{"formula": "PuPbLi2Se4", "sg": "P2/m, #10", "xc": "r²SCAN", "electron density-of-states effective mass [m_0]": 14, "electron effective density of states (Nc) at 300 K [cm⁻³]": 1.3e+21, "CB1–CB2 separation within the CBM spin channel [eV]": 0.00, "hole effective mass [m_0]": 0.93, "valence-band density-of-states effective mass [m_0]": 2.7, "effective density of states in the valence band at 300 K [cm⁻³]": 1.1e+20}
{"formula": "TiMnRh6", "sg": "P4/mmm", "xc": "r²SCAN", "N_3d(E_F) of Ti in states/(eV·Ti atom)": 0.59, "N_3d(E_F) of Mn in states/(eV·Mn atom)": 0.44, "N_4d(E_F) of Rh in states/(eV·Rh atom)": 0.82}
{"formula": "RuVAs", "sg": "F-43m, #216", "xc": "r²SCAN", "remark": "signs depend on the cell's orientation", "purely electronic Pockels coefficient r41 [pm/V]": -0.14}
{"formula": "ordered Sr0.25Ca0.75O", "sg": "Pm-3m, #221", "case": "Li_Sr defect", "xc": "r2SCAN with HSE06 band edges", "remark": "further charges may be stable", "(−1/0) CTL above the VBM [eV]": 0.91, "(−1/0) CTL below the CBM [eV]": 4.11}